Simulation summary

1. LaYB4C4 (space group P4/mbm): r²SCAN transparency bandwidth above the lowest plasmon energy 0.00 eV, width of the photon-energy interval showing hyperbolic behaviour 0.00 eV, metric chroma (C*) 8, CIELAB lightness 56, a* (redness/greenness) 8, b* 2
2. Er9Fe10Ge10 (space group Immm): r²SCAN (remark: 4f moments left out) magnetization M 0.00 μB per atom
3. Ca2MgPt4Si3 (space group P-4m2): r²SCAN 400–700 nm absorption cross section per volume of a sphere in water in the small-particle limit 27 μm²/μm³, 700–1350 nm absorption cross section per volume of a sphere in water in the small-particle limit 6.2 μm²/μm³
4. Ac2AgAu3 (space group Pmm2): r²SCAN ħω_p 4.87 eV, root mean square (RMS) electron velocity on the Fermi surface 6.67 ×10⁵ m/s, ρ0 × λ 14.7 ×10⁻¹⁶ Ω m², lowest plasma frequency ωp 3.98 eV, highest plasma frequency ωp in any direction 5.27 eV, ρλ product along the best axis 12.8 ×10⁻¹⁶ Ω m²
5. Ca2AgAl7 (space group P4mm): r²SCAN elastic constant C11 108 GPa, elastic constant C12 47.6 GPa, elastic constant C13 34.9 GPa, elastic constant C33 151 GPa, elastic constant C44 49.7 GPa, elastic constant C66 40.4 GPa
6. Ba2SrSeO6 (space group Fm-3m), at a temperature of 300 K: r²SCAN phonon thermal conductivity 3.4 W/m·K, isotopically pure lattice thermal conductivity 3.5 W/m·K, lattice thermal conductivity at a crystallite size of 100 nm 2.9 W/m·K, lattice thermal diffusivity 1.5 mm²/s, heat capacity at constant volume (Cv) 2.25 MJ/(m³ K), heat-capacity-weighted mean anharmonic linewidth relative to frequency (%) 2.2
7. Zn2PtO4 (space group P2/c): r²SCAN lattice thermal conductivity κa at 300 K from r2SCAN BTE calculations 16.51 W/m·K, phonon thermal conductivity along b at 300 K from r²SCAN Boltzmann transport calculations 16.49 W/m·K, κL along c at 300 K (r2SCAN-BTE) 18.50 W/m·K, phonon MFP at 50% of cumulative κL at 300 K from the Boltzmann transport equation with r2SCAN 178.4 nm, mean κ_lat at 300 K with no phonon–isotope scattering (r2SCAN phonon BTE) 17.28 W/m·K, proportion of heat-carrying phonon scattering due to four-phonon interactions in an r2SCAN BTE calculation at 300 K 4.8 %
8. Nd4Zr3TiO14 (space group R-3m): r²SCAN closest Ti–O contact distance 1.99 Å, closest Zr–O contact distance 2.09 Å, closest Nd–O contact distance 2.29 Å
9. W2Ga5 (space group P4/mbm): r²SCAN+rVV10 computed bandgap energy 0.00 eV
10. Fe3Rh2Ir3 (space group Pmmm): r²SCAN G 129 GPa, Young's modulus of elasticity 330 GPa, Poisson's ratio (μ) 0.28, calculated density 14.7 g cm⁻³, bulk modulus B 255 GPa, universal anisotropy 0.65
11. Ti2Ag3 (110) surface (space group P4/nmm), 7.1 Å thick film: GGA-PBEsol workfunction 4.44 eV
12. fcc nickel hydride: r²SCAN (remark: metallic, and in good metals electrons carry most of the heat) bulk-to-shear modulus ratio 2.98, longitudinal acoustic velocity 6.30 km s⁻¹, vt 3.03 km s⁻¹, average sound velocity 3.41 km s⁻¹, Debye temperature θD 551 K, minimum phonon thermal conductivity 2.0 W/m·K [experiment: Debye temperature 366 K]
13. KPtPaS3 (space group Cmcm): HSE computed direct band gap 1.44 eV, computed SOC-corrected band gap 1.27 eV, computed Eg^dir (with SOC) 1.33 eV
14. Y3Ni3Ge (space group C2/m): r²SCAN ħω_p 2.84 eV, root mean square (RMS) electron velocity on the Fermi surface 3.00 ×10⁵ m/s, ρ0 × λ 19.6 ×10⁻¹⁶ Ω m², lowest plasma frequency ωp 1.89 eV, highest plasma frequency ωp in any direction 3.78 eV, ρλ product along the best axis 11.5 ×10⁻¹⁶ Ω m²
15. inverse spinel magnesium orthostannate (space group Imma): r²SCAN formation energy from the elements -2.50 eV atom⁻¹
16. ZrPtSi (space group Pnma): PET-OMAD-S (machine-learned potential) G_VRH 93.28 GPa, Hill-averaged Young's modulus 238.2 GPa, Poisson's ratio (Voigt–Reuss–Hill average) 0.277, polycrystalline longitudinal elastic wave velocity vl 5.281 km s⁻¹, polycrystalline transverse sound velocity 2.933 km s⁻¹, Debye temperature ΘD from the average sound velocity 385.6 K
17. Rb2GeF4 (space group Cmcm): r²SCAN energy above the convex hull 71 meV atom⁻¹, cohesive energy 3.95 eV atom⁻¹, calculated density 3.55 g cm⁻³
18. Y2CuSb4 (space group P-4m2): r²SCAN+rVV10 ρλ along the worst axis 73.4 ×10⁻¹⁶ Ω m²
19. KCa(CO3)2 (space group C2/c): r²SCAN average Bader volume per K atom 19.2 Å3, average Bader volume per Ca atom 11.8 Å3, average Bader volume per C atom 3.1 Å3, average Bader volume per O atom 16.4 Å3
20. Rb2TiBr5 (space group Pmmm): r²SCAN+U+rVV10 shifted to the HSE06 gap computed absorption onset energy minus bandgap 0.85 eV, direct absorption edge (α = 10 μm⁻¹) 3.65 eV, direct-transition absorption coefficient α(589 nm) 0.00 per μm, maximum theoretical PV efficiency for a 0.5-micrometer-thick absorber (direct absorption only) 1.6 %
21. Y3Co6Ga2 (space group Im-3m): r²SCAN 4d-projected electron count per Y site in the occupied bands 2.3, occupied Y 4d band center relative to the Fermi level -2.23 eV, 3d-projected electron count per Co site in the occupied bands 7.8, occupied Co 3d band center relative to the Fermi level -2.30 eV, 4s-projected electron count per Ga site in the occupied bands 1.2, occupied Ga 4s band center relative to the Fermi level -7.25 eV
22. a-Sb33S36Te31: r²SCAN+rVV10 (remark: a learned potential made the glass; this method failed its lab check; its conductivities tend to be low) Allen–Feldman κ at 100 K 0.147 W/m·K, Allen–Feldman κ at 150 K 0.156 W/m·K, Allen–Feldman κ at 200 K 0.161 W/m·K, Allen–Feldman κ at 250 K 0.163 W/m·K, Allen–Feldman κ at 400 K 0.166 W/m·K, Allen–Feldman κ at 500 K 0.167 W/m·K
23. M-yttrium niobate: r²SCAN energy above the convex hull 0.0 meV atom⁻¹, cohesive energy 7.12 eV atom⁻¹, calculated density 5.53 g cm⁻³ [experiment: density 5.52 g/cm³]
24. Gd2Si0.875Ge0.125O5 (space group P21/c), random alloy: r²SCAN atomic volume 13.0 A^3/atom
25. Mg2ScSn (space group P4/mmm), at 6 GPa: HSE DOS within ~0.2 eV of EF 0.278 states/eV per atom, average band velocity magnitude at EF 8.202 10⁵ m/s
26. Rh3BiH (space group Pm-3m): r²SCAN atomic volume 13.2 A^3/atom
27. SrIn1.75Y0.25O4 (space group Pnma), random alloy: HSE computed SOC-corrected band gap 3.69 eV, computed direct band gap 3.85 eV
28. Sc5HfCu6 (space group Cmmm): r²SCAN formation energy from the elements -0.24 eV atom⁻¹
29. ScPt2In (space group Cmcm): r²SCAN computed bandgap energy 0.00 eV
30. Ca2Pd5Sb2 (space group P4/mmm): r²SCAN DOS(EF) 0.34 per eV per atom
31. Fe2Ni5Rh (space group Pbam): r²SCAN closest Fe–Ni contact distance 2.47 Å, NN Ni–Ni separation 2.48 Å, closest Ni–Rh contact distance 2.54 Å
32. NiPS (space group P21/c): r²SCAN elastic constant C44 6.0 GPa, elastic constant C55 54.0 GPa, elastic constant C66 62.3 GPa, elastic constant C15 -1.7 GPa, elastic constant C25 -4.1 GPa, elastic constant C35 -10.3 GPa